First-principles data

formula & space group & case & theory & remark & result \\
\hline
barium orthotitanate & P2$_1$/c, #14 & La$_{\mathrm{Ba}}$, site multiplicity 4, Wyckoff letter e, coordinates 0.03 -0.0 0.3 & HSE06 & - & emission FWHM at room temperature for hole capture in charge state 0 0.79 eV \\
alpha-alumina & - & N$_{\mathrm{O}}$ & r2SCAN with HSE06 band edges & further charges may be stable & FWHM at room temperature of the luminescence from electron capture by a centre of charge 0 0.83 eV \\
magnesium cadmium selenide Mg$_2$CdSe$_3$ & Cc, #9 & Vac$_{\mathrm{Mg}}$, Wyck. 4a, frac. coords. 0 0.08 0 & r2SCAN+rVV10 with HSE06 band edges & - & FWHM at room temperature of the luminescence from electron capture by a centre of charge -1 0.42 eV \\
indium vanadate & Cmcm, #63 & vanadium antisite on the indium site & r2SCAN with HSE06 band edges & - & emission FWHM at room temperature for hole capture in charge state 0 0.57 eV \\
BiBO3 & P21/c & Si on B's site & r2SCAN with HSE06 band edges & - & emission FWHM at room temperature for hole capture in charge state 0 0.74 eV \\
MgGeTeO$_6$ & P$\bar{3}$1c, #163 & Al$_{\mathrm{Ge}}$ & r2SCAN with HSE06 band edges & further charges may be stable & FWHM at room temperature of the luminescence from electron capture by a centre of charge 0 0.74 eV \\
Ruddlesden-Popper Ba2ZrO4 & I4/mmm & Al on Zr's site & r2SCAN with HSE06 band edges & further charges may be stable & FWHM at room temperature of the luminescence from electron capture by a centre of charge 0 0.60 eV \\
strontium dialuminate & C2/c, #15 & Ti$_{\mathrm{Al}}$, on the 8f position with (x, y, z) = (0.17, 0.09, 0.79) & r2SCAN with HSE06 band edges & - & emission FWHM at room temperature for hole capture in charge state 0 0.86 eV \\
Al5As3S3 & Pmm2 & N on S's site, site 2h at 0.5 0.34 0.27 & r2SCAN with HSE06 band edges & further charges may be stable & FWHM at room temperature of the luminescence from electron capture by a centre of charge 0 0.51 eV \\
HfGeO4 & I41/a & Tb on Hf's site & r2SCAN with HSE06 band edges & - & FWHM at room temperature of the luminescence from electron capture by a centre of charge 0 0.73 eV \\
titanium pyroarsenate & C2/c, #15 & Nb$_{\mathrm{Ti}}$ & r2SCAN with HSE06 band edges & - & emission FWHM at room temperature for hole capture in charge state 0 0.66 eV \\
monoclinic strontium orthosilicate & - & N$_{\mathrm{O}}$, site multiplicity 4, Wyckoff letter e, coordinates 0.29 0.0 0.57 & r2SCAN with HSE06 band edges & - & FWHM at room temperature of the luminescence from electron capture by a centre of charge 0 0.76 eV \\
4H-silicon carbide & - & Li$_{\mathrm{Si}}$, Wyck. 2a, frac. coords. 0 0 0 & r2SCAN with HSE06 band edges & further charges may be stable & emission FWHM at room temperature for hole capture in charge state -2 0.33 eV \\
SrTe$_3$O$_8$ & P4$_2$/m, #84 & Cl$_{\mathrm{O}}$, on the crystallographic 8k site with (x, y, z) = (0.19, 0.59, 0.19) & r2SCAN with HSE06 band edges & - & emission FWHM at room temperature for hole capture in charge state -1 0.64 eV \\
Mg2Al2Se5 & P-3m1 & Al vacancy & r2SCAN+rVV10 with HSE06 band edges & - & emission FWHM at room temperature for hole capture in charge state -3 0.29 eV \\
zinc selenite & Pnma, #62 & Cu$_{\mathrm{Zn}}$ & r2SCAN with HSE06 band edges & - & emission FWHM at room temperature for hole capture in charge state -1 0.53 eV \\